Computed values

| formula | symmetry | functional | m*_h,cond (HSE06 bands) [mₑ] |
|---|---|---|---|
| BaZrN₂ | P4/nmm | a thermal average over PBEsol's bands (fitted to HSE06's, with spin-orbit coupling) | 0.683 |